First-principles data

Na2Ca3Sb4 in No. 4 / r2SCAN+rVV10 / total magnetic moment: 0.00 μB/formula unit
CrCo3 in No. 59 / DFT (PBEsol) (remark: doubtful) / net moment: 1.18 μB/formula unit
Hg3VO2F6 in No. 12 / r2SCAN+U+rVV10 / total magnetic moment: 1.00 μB per formula unit
GaAl3As4 in No. 156 / HSE06+D3 / net magnetic moment: 0.00 μB per formula unit